DFT results

At the r2SCAN+rVV10 level, a P4/mbm Mo3B2(110)/P3121 GaPO4(0001) junction (remark: this method failed a lab check: work of separation) shows a W_sep of 2.57 J/m².
According to PBE0, ScGaAl2O6 (P-3m1) (+1.5% uniaxial strain along [0001]) has a calculated lowest direct band-gap energy E_dir of 5.917 eV.
At the MACE-MPA-0 (machine-learned potential) level, Sr2AgZn (Amm2) shows a wavenumber of the lowest-lying optical phonon at the Brillouin zone centre (negative if imaginary) of 75.59 cm-1.
According to r2SCAN+U, FePaV2O6 (P1) has a cell volume per atom of 11.7 Å³ per atom.
At the r2SCAN with HSE06 band edges level, F on S's site in RbBS3 (P21/c) (site 4e at 0.06 0.7 0.87, in the growth that favours it most) (remark: further charges may be stable) shows a formation energy with the Fermi level at midgap of 1.13 eV.
At the GAM level, Ru8Sn (I4/mmm) shows a density of states within about 0.2 eV of the Fermi energy of 0.913 states/eV per atom.
According to r2SCAN + spin-orbit coupling, ScNi4Pt (F-43m) has an orbital moment μL of Sc for spins parallel to the a axis of -0.003 μB, an orbital moment μL of Ni for spins parallel to the a axis of 0.025 μB and an orbital moment μL of Pt for spins parallel to the a axis of 0.067 μB.
At the r2SCAN level, GdPt (Pnma) shows a Fermi-level DOS projected onto Gd 5d orbitals (per eV per Gd atom) of 0.66, a Fermi-level DOS projected onto Gd 4f orbitals (per eV per Gd atom) of 0.026 and a Fermi-level DOS projected onto Pt 5d orbitals (per eV per Pt atom) of 0.11.